Computed values

diphosphorus tetrabromide (space group P1̄)
functional: r²SCAN+rVV10
me*: 1.20 mₑ